First-principles data

GGA-PBEsol predicts that Tl2BaCd2O4 (C2/m) has a conventional cell volume (18 atoms) of 351.3 Å³.